First-principles data

Calculations on Ba3MgSi2O8 (P-3) (at 300 K) with r²SCAN yield a frequency below which heat is carried (90%) of 399 cm-1.

With TASK, we obtain for Si3GeS8 (I-42m, tetragonal) a mean electron effective mass of 0.58 electron masses.

Calculations on La2Pd6GaSi (Pmmn, orthorhombic) with r²SCAN yield a field gradient Vzz (La) of 2.85 ×10²¹ V/m², a field gradient's asymmetry (La) of 0.24, a quadrupole coupling size (La) of 14.2 MHz, a highest NQR line (La) of 3.03 MHz, a field gradient Vzz (Ga) of -8.17 ×10²¹ V/m² and a field gradient's asymmetry (Ga) of 0.21.

With r2SCAN+rVV10, we obtain for InGaSb2 (112) (P-4m2) [zincblende (110)] on AgAlO2 (10-10) (P6_3/mmc) a work of separation of 0.807 J/m², a shortest distance across of 1.89 Å and an interface dipole of 0.241 eV.

Calculations on CoTeO4 (P2/m, monoclinic) with r2SCAN+U+rVV10 yield a hole mass (along b) of 0.91 m_e.

Calculations on NiV2S4 (Fd-3m) with r²SCAN yield a formation energy of -1.0 eV per atom.

Calculations on CdTlSbS (R3m) with GGA-PBEsol yield a lowest optical phonon at the zone centre (negative if imaginary) of 27.25 cm⁻¹.

Calculations on ilmenite-type MgTiO3 with r2SCAN+rVV10 yield a shear modulus of 97 GPa and a Young's modulus of 246 GPa.

Calculations on Ba2SiP4 (Pnma) with r2SCAN+rVV10 yield a formation energy of -1.0 eV per atom.

Calculations on N (Immm) (at 6 GPa) with HSE06+D3 yield a mean electron effective mass of 1.26 electron masses.

With r2SCAN+rVV10, we obtain for Cs3Rb2InCl6 (C2/m, monoclinic) a calculated least direct gap of 3.77 eV.

With r²SCAN, we obtain for V5Au (Cmmm) a mean Bader basin volume (V) of 12.5 Å³ and a mean Bader basin volume (Au) of 21.9 Å³.

With r²SCAN, we obtain for In2TeO6 (Pnnm) an elastic constant (C11) of 114 GPa, an elastic constant (C12) of 76.8 GPa, an elastic constant (C13) of 107 GPa, an elastic constant (C22) of 272 GPa, an elastic constant (C23) of 105 GPa and an elastic constant (C33) of 237 GPa.

Calculations on HfNi2Si2 (I4/mmm, tetragonal) (+1.5% strain along [100], no Poisson relaxation) with vdW-DF2 yield a density of states within about 0.2 eV of the Fermi level of 0.532 states/eV per atom, an energy relative to the unstrained cell of 2.013 meV/atom and a uniaxial stress, positive in tension of 3.062 GPa.

Calculations on GaAl3N2Sb2 (P3m1, trigonal) with HSE yield a calculated band gap of 0.0 eV.

With r²SCAN, we obtain for Ra2SrRhO6 (Fm-3m) a sizes of spin moments (with spin-orbit coupling, Rh) of 1.26 μB and a sizes of spin moments (with spin-orbit coupling, O) of 0.17 μB.

Calculations on ZnCo2Se4 (Fd-3m, cubic) with r2SCAN with spin–orbit coupling (remark: The undoped crystal's own electrons and holes change the coefficient by 10 μV/K or more up to 10¹⁸ per cm³ at 300 K, up to 10²⁰ at 600 K and up to 10²⁰ at 900 K, and the second set's often at heavier doping and lower temperature too. Those values, of which some even have their sign reversed, hang on the gap, and on giving electrons and holes the same relaxation time. r2SCAN usually makes a gap too narrow. HSE06 gives these bands a gap of 0.91 eV) yield a undoped Seebeck coefficient (300 K) of -272 μV/K, a undoped Seebeck coefficient (600 K) of -159 μV/K and a undoped Seebeck coefficient (900 K) of -124 μV/K.

Calculations on BiZnF5 (C2/c, monoclinic) with r²SCAN (remark: has imaginary modes) yield a most imaginary phonon frequency of -17 cm-1, a highest phonon frequency of 572 cm-1 and a highest longitudinal phonon frequency at gamma of 562 cm-1.

With r2SCAN with spin–orbit coupling, we obtain for Co2Pt (Immm) a spin magnetisation of 1.33 T.

With r2SCAN+rVV10, we obtain for Ge2P2S6 (Pc) a nearest neighbours (P–S) of 2.01 Å and a nearest neighbours (Ge–S) of 2.44 Å.

With r²SCAN, we obtain for Ag2Ga2GeO6 (C2/m, monoclinic) (at T = 300 K) a frequency below which heat is carried in 100 nm grains (50%) of 114 cm-1 and a frequency below which heat is carried in 100 nm grains (90%) of 248 cm-1.

Calculations on TiSi4C5 (P3m1, trigonal) with SevenNet-0 (machine-learned potential) yield a lowest optical phonon at the zone centre (negative if imaginary) of 96.74 cm⁻¹.

With r²SCAN, we obtain for ScCuAl (Imma, orthorhombic) a width of hyperbolic range of 0.00 eV and a mean interband ε2 from 800 to 2500 nm of 39.

With r2SCAN with spin–orbit coupling, we obtain for electrons in CdP2 (Pna2_1, orthorhombic) a highest power factor over relaxation time (300 K) of 10 ×10¹⁰ W/(m K² s), a highest power factor over relaxation time (600 K) of 27 ×10¹⁰ W/(m K² s) and a highest power factor over relaxation time (900 K) of 42 ×10¹⁰ W/(m K² s).

Calculations on the (10-10) surface of CsIBr2 (R-3m) (14.8 Å film) with GGA-PBEsol yield a calculated smallest direct gap of 1.871 eV.

Calculations on 3R-WS2 (R3m) (+3.6% shear strain between [11-20] and [1-100]) with rVV10 yield a calculated band gap of 1.0 eV. Experiment gives unstrained WS2 (3R, R3m) an optical gap of 2.07 eV.

Calculations on Mn5B3 (I4/mcm, tetragonal) with r²SCAN yield an absorption of a small sphere in water (400 to 700 nm) of 13 μm²/μm³ and an absorption of a small sphere in water (700 to 1350 nm) of 4.0 μm²/μm³.

Calculations on FeAs2O7 (C2, monoclinic) with r2SCAN+U yield a mean Bader basin volume (Fe) of 6.9 Å³, a mean Bader basin volume (As) of 7.4 Å³ and a mean Bader basin volume (O) of 14.4 Å³.

Calculations on electrons in SrAl2Si2O8 (P-3c1, trigonal) with HSE06 with spin–orbit coupling yield a Seebeck coefficient at 300 K (doping 1e+18 per cm³) of -397 μV/K, a Seebeck coefficient at 300 K (doping 1e+19 per cm³) of -207 μV/K and a Seebeck coefficient at 300 K (doping 1e+20 per cm³) of -69 μV/K.

With r2SCAN+rVV10 with HSE06 band edges, we obtain for Ag2SO4 (011) (Fddd)/ZnCr2O4 (110) (Fd-3m) a valence offset (film less substrate) of -0.73 eV and a conduction offset (film less substrate) of -1.82 eV.

Calculations on Ag3AuC4N4S4 (Pm) with HSE yield a mean electron effective mass of 0.66 electron masses.

With r²SCAN, we obtain for Mg6PdAu5 (Immm, orthorhombic) a shear modulus of 34.0 GPa, a Young's modulus of 91.2 GPa, a Poisson ratio of 0.34, a density of 9.97 g/cm³, a hydrostatic bulk modulus of 94.8 GPa and a universal anisotropy index of 2.6.